Calculated properties

When amorphous Si55Y30La15 oxynitride with 36% N is calculated with a learned potential, the mass density (ρ) is 4.228 g/cm³, the atomic density is 74.158 atoms/nm³ and the mean cation coordination number is 5.243. When Fe4NaN4 (P-3m1) is calculated with r2SCAN, the calculated density is 4.91 g/cm³, the energy relative to competing phases is 22 meV per atom, the E_coh per atom is 4.47 eV atom⁻¹ and the electronic density of states at the Fermi level N(EF) is 0.12 per eV per atom. When CuPt2NiCo2 (I4/mmm) is calculated with r2SCAN, the calculated density is 13.89 g/cm³, the average nearest-neighbor distance is 2.561 Å, the lattice parameter along the a axis is 3.721 Å, the c-axis length is 21.77 Å, the average distance between Pt and its 12 nearest neighbours is 2.619 Å and the average distance between Ni and its 12 nearest neighbours is 2.591 Å. When W3TiN4 (Pm-3m) is calculated with r2SCAN, the calculated density is 13.64 g/cm³, the E_coh per atom is 6.28 eV atom⁻¹ and the electronic density of states at the Fermi level N(EF) is 0.58 per eV per atom. When HfAlTe (P4/nmm) is calculated with r2SCAN+D4, the calculated density is 8.49 g/cm³, the energy relative to competing phases is 199 meV per atom and the electronic density of states at the Fermi level N(EF) is 0.45 per eV per atom. We ran r2SCAN+rVV10 on SnCaSiS4 (P2_1/m) and found that its calculated density is 3.27 g/cm³. When Ca2MgB2O6 (C2/m) is calculated with PBEsol, the calculated density is 3.268 g/cm³, the average nearest-neighbor distance is 1.629 Å, the lattice parameter along the a axis is 8.661 Å, the lattice constant b is 5.052 Å, the c-axis length is 5.862 Å and the lattice angle β of the conventional cell is 118.4 deg. We ran r2SCAN on SnInMn2Ti4 (P-4m2) and found that its calculated density is 6.42 g/cm³, its energy relative to competing phases is 24 meV per atom, its E_coh per atom is 4.11 eV atom⁻¹ and its electronic density of states at the Fermi level N(EF) is 0.56 per eV per atom. We ran r2SCAN on amorphous Ca59Zr20Ti16P5 (at.%) (remark: a learned potential made the glass; the alloy has partly unmixed) and found that its mass density (ρ) is 2.57 g/cm³. When LuTe2 (P-3m1) is calculated with rev-vdW-DF2, the calculated density is 7.39 g/cm³, the energy relative to competing phases is 162 meV per atom and the electronic density of states at the Fermi level N(EF) is 0.76 per eV per atom. When MoTiZn2N4 (P6_3/mmc) is calculated with r2SCAN, the calculated density is 6.45 g/cm³, the energy relative to competing phases is 202 meV per atom, the E_coh per atom is 4.63 eV atom⁻¹ and the electronic density of states at the Fermi level N(EF) is 0.08 per eV per atom. When Ga2Cd3Si2As2P2S4 (P2) is calculated with r2SCAN, the calculated density is 4.25 g/cm³, the energy relative to competing phases is 29 meV per atom and the E_coh per atom is 3.38 eV atom⁻¹. We ran r2SCAN on Al3Co2Mn5V2 (P-3m1) and found that its calculated density is 6.19 g/cm³, its energy relative to competing phases is 36 meV per atom, its E_coh per atom is 4.15 eV atom⁻¹ and its electronic density of states at the Fermi level N(EF) is 0.53 per eV per atom. We ran r2SCAN on Ba6PdAs (P-31c) and found that its calculated density is 3.95 g/cm³. We ran r2SCANh on Y16MnGa15O48 (Pm) and found that its calculated density is 5.59 g/cm³ and its energy relative to competing phases is 40 meV per atom. When HgCu3I3 (C2/m) is calculated with r2SCAN+rVV10, the calculated density is 6.04 g/cm³, the energy relative to competing phases is 113 meV per atom and the E_coh per atom is 2.58 eV atom⁻¹. We ran r2SCAN on Ag2Pd (P-3m1) and found that its calculated density is 10.91 g/cm³, its energy relative to competing phases is 17 meV per atom, its E_coh per atom is 3.34 eV atom⁻¹ and its electronic density of states at the Fermi level N(EF) is 0.35 per eV per atom. We ran r2SCAN on Al2Zn3Sr3 (Cmcm) and found that its calculated density is 4.10 g/cm³, its energy relative to competing phases is 19 meV per atom, its E_coh per atom is 2.37 eV atom⁻¹ and its electronic density of states at the Fermi level N(EF) is 0.49 per eV per atom. When Zr4C2O3 (R-3m) is calculated with r2SCAN, the calculated density is 6.54 g/cm³, the energy relative to competing phases is 157 meV per atom, the E_coh per atom is 7.38 eV atom⁻¹ and the electronic density of states at the Fermi level N(EF) is 0.26 per eV per atom. We ran r2SCAN on ZrN (zirconium nitride) (R-3m) and found that its calculated density is 7.24 g/cm³, its energy relative to competing phases is 33 meV per atom, its E_coh per atom is 7.16 eV atom⁻¹ and its electronic density of states at the Fermi level N(EF) is 0.34 per eV per atom. Experimentally, ZrN (cubic, Fm-3m) has a density of 7.09 g/cm³ (298 K) and a cohesive energy of 7.51 eV per atom (atomization energy from thermochemical data at 298 K). When Mo7CrRb8Sb8O48 (Cm) is calculated with r2SCAN, the calculated density is 4.77 g/cm³, the energy relative to competing phases is 15 meV per atom and the E_coh per atom is 4.76 eV atom⁻¹. When HgMg3Te4 (R3m) is calculated with r2SCAN, the calculated density is 4.756 g/cm³, the average nearest-neighbor distance is 2.806 Å, the lattice parameter along the a axis is 4.599 Å, the c-axis length is 44.83 Å and the average Mg-site bond length (4 nearest neighbors) is 2.803 Å. We ran r2SCAN on Ca2Si3S (R-3m) and found that its calculated density is 2.48 g/cm³, its energy relative to competing phases is 38 meV per atom, its E_coh per atom is 4.52 eV atom⁻¹ and its electronic density of states at the Fermi level N(EF) is 0.05 per eV per atom. When Pb3SSeTe (P3m1) is calculated with PBEsol, the calculated density is 8.204 g/cm³, the average nearest-neighbor distance is 3.037 Å, the lattice parameter along the a axis is 4.347 Å, the c-axis length is 10.64 Å and the average Pb-site bond length (first coordination sphere) is 3.078 Å. When Sr2CaRuO6 (I4/m) is calculated with r2SCAN, the calculated density is 5.06 g/cm³. When CoBaO2 (I-42d) is calculated with r2SCAN+U, the calculated density is 6.08 g/cm³ and the energy relative to competing phases is 75 meV per atom. We ran r2SCAN on V4Nb4Sr5K3O24 (C2) and found that its calculated density is 5.12 g/cm³, its energy relative to competing phases is 24 meV per atom, its E_coh per atom is 6.05 eV atom⁻¹ and its electronic density of states at the Fermi level N(EF) is 0.08 per eV per atom. When CsHg2Pb4 (Cmmm) is calculated with r2SCAN+rVV10, the calculated density is 9.72 g/cm³, the energy relative to competing phases is 28 meV per atom, the E_coh per atom is 2.23 eV atom⁻¹ and the electronic density of states at the Fermi level N(EF) is 0.35 per eV per atom. We ran PBEsol on Co2AlNb (Amm2) and found that its calculated density is 7.741 g/cm³, its average nearest-neighbor distance is 2.461 Å, its lattice parameter along the a axis is 4.153 Å, its lattice constant b is 5.292 Å, its c-axis length is 9.282 Å and its average Al-site bond length (12 nearest neighbors) is 2.633 Å. When amorphous Fe60Co24B16 (at.%) is calculated with r2SCAN (remark: a learned potential made the glass; some cells are partly ordered), the mass density (ρ) is 7.69 g/cm³. When AuScS2 (P3m1) is calculated with HSE06, the calculated density is 6.131 g/cm³, the average nearest-neighbor distance is 2.462 Å, the lattice parameter along the a axis is 3.795 Å, the c-axis length is 6.647 Å and the shortest distance between gold and a neighbouring atom is 2.332 Å. When ReLi3O4 (Imm2) is calculated with PBEsol, the calculated density is 4.792 g/cm³, the average nearest-neighbor distance is 1.890 Å, the lattice parameter along the a axis is 6.230 Å, the lattice constant b is 7.546 Å, the c-axis length is 3.995 Å and the average Li-site bond length (first coordination sphere) is 2.006 Å.